Calculated properties

## AmCeCl6 in P-6
r²SCAN+U results
magnetisation: 0.39 T

## Ca2O6VZr in P2_1/c
r²SCAN+U results
magnetisation: 0.098 T

## Pu2Rb2Se6Sn in C2/m
r²SCAN+rVV10 results
magnetisation: 0.32 T
spin polarisation at Fermi level: 99 %

## Co2Fe7Zr3 in R-3m
DFT (r2SCAN) results
magnetisation: 1.17 T
spin polarisation at Fermi level: -33 %

## Mg2Ru2Sn in P4/mbm
DFT (r2SCAN) results
magnetisation: 0.078 T
spin polarisation at Fermi level: -59 %

## TlCeI4 in C2/m
r²SCAN+rVV10 results
magnetisation: 0.043 T

## F10K4Np in I4/m
DFT (r2SCAN) results
magnetisation: 0.044 T
spin polarisation at Fermi level: 100 %

## Ce3PdPt2Sn3 in P-62m
DFT (r2SCAN) results
magnetisation: 0.18 T
spin polarisation at Fermi level: 41 %